Calculated properties

When Pt2Zn5Al [P4/mmm] is calculated with r2SCAN meta-GGA, the volume of the unit cell (8 atoms) is 111.9 Å³.
When intermetallic ZrPtAl [No. 194] is calculated with DFT (PBEsol), the volume of the unit cell (Z = 2) is 101.0 Å³.
We ran r2SCAN+rVV10 on Rb3Ag2Br7 [I4/mmm] and found that its volume of the unit cell is 773.0 Å³ and its number of atoms in the cell is 24.
When In2GaTe3 (indium gallium telluride) [No. 71] is calculated with DFT-LDA, the volume of the unit cell is 327.1 Å³, the number of formula units Z is 2 and the volume per atom is 27.26 Å³.
When TiCoAs (titanium cobalt arsenide) [No. 62] is calculated with r2SCAN meta-GGA, the volume of the unit cell is 159.4 Å³, the number of formula units Z is 4 and the volume per atom is 13.29 Å³.
When γ-TiCu [P4/nmm] is calculated with DFT-LDA, the volume of the unit cell is 53.30 Å³ and the number of formula units Z is 2.
When LaRu2As2 (lanthanum ruthenium arsenide) [No. 139] is calculated with DFT (PBEsol), the volume of the unit cell is 183.0 Å³ and the number of atoms in the cell is 10.
We ran r2SCAN meta-GGA on BaSrI2Br2 [Pmn21] and found that its volume of the unit cell is 431.4 Å³, its number of atoms in the cell is 12 and its volume per atom is 35.95 Å³.
We ran MACE-MPA-0 (machine-learned potential) on α-Ti [P63/mmc] and found that its volume of the unit cell (2 atoms) is 34.55 Å³.
We ran r2SCAN+D3(BJ)-ATM on In7PAs4Sb2 [No. 160] and found that its volume of the unit cell (hexagonal axes) is 1243 Å³ and its number of formula units Z is 3.
We ran TPSS on PbSc2ZrO6 (lead scandium zirconium oxide) [No. 155] and found that its volume of the unit cell (hexagonal axes, Z = 3) is 387.2 Å³.
We ran PET-OMAD-S (machine-learned potential) on Cs2Te (cesium telluride) [No. 62] and found that its volume of the unit cell is 601.2 Å³ and its number of atoms in the cell is 12.